First-principles data

1. pyrite-type ruthenium disulphide (Pa-3): DFT (PBEsol) bulk modulus B 197 GPa
2. ordered Hf0.75Zr0.25N (P4/mmm): DFT (PBEsol) bulk modulus B 285 GPa
3. SiS2 (silicon disulfide) (P3_221): DFT (PBEsol) bulk modulus B 35 GPa
4. BeCuS2 (P-4m2): PET-OMat-S (machine-learned potential) bulk modulus B 84 GPa